First-principles data

According to HSE06 hybrid DFT, NiSn4 [I4/mmm] (-1.2% biaxial strain in the (001) plane) has a softest optical mode frequency at q = 0 (negative if unstable) of 32.94 cm^-1.

According to DFT (PBEsol), MgWS4 [P2/c] has a softest optical mode frequency at q = 0 (negative if unstable) of 45.74 cm^-1.

According to PET-OMat-S (machine-learned potential), Al1 Mg2 Zr2 [I4/mmm] has a softest optical mode frequency at q = 0 (negative if unstable) of 102.4 cm^-1.

At the PBEsol+D3(BJ)-ATM level, magnesium gallium selenide [P-42m] shows a softest optical mode frequency at q = 0 (negative if unstable) of 71.82 cm^-1, a mean electronic dielectric constant ε∞ of 7.155 and an orientationally averaged refractive index in the long-wavelength limit of 2.675.